Computed values

According to DFT (PBEsol), Sn3GeO8 (Pmmm) has a cell volume V of 138.6 Å³ and a number of atoms in the cell of 12. According to r2SCAN+rVV10, CsNi4Ge3 (P4/mmm) has a cell volume V (8 atoms) of 146.6 Å³. At the rVV10 level, MnTaMoIr (P-43m) shows a cell volume V (16 atoms) of 249.1 Å³. According to r2SCAN+U+rVV10, FeRuBr6 (Cm) has a cell volume V of 439.7 Å³ and a number of atoms in the cell of 16. At the DFT (LDA) level, the tin aluminum tantalum oxide Sn$_2$AlTaO$_6$ (P4/mmm) shows a cell volume V (10 atoms) of 117.2 Å³. According to SCAN+rVV10, the Nb-Ru compound Nb$_3$Ru (Fm-3m) has a cell volume V of 262.3 Å³, a number of atoms in the cell of 16 and a volume per atom of 16.39 Å³. At the r2SCANh level, the magnesium tungsten carbide Mg$_5$WC$_4$ (Pmmn) shows a cell volume V (20 atoms) of 273.6 Å³ and a volume per atom of 13.68 Å³. According to DFT (PBEsol), As$_2$FeAlSe$_6$ (R3m) has a cell volume V (hexagonal axes) of 743.8 Å³, a number of formula units Z of 3 and a volume per atom of 24.79 Å³.